Computed values

compound  symmetry  method  states at the Fermi level [per eV per atom]
Bi2MgPt2Zr  I-42d  DFT-r2SCAN  0.027
As2BaFeIr  I-4m2  DFT-r2SCAN  0.65
Ba4PdSi3  Pmm2  DFT-r2SCAN  0.44
Mg2RuGa3  Cmcm  DFT-r2SCAN  0.47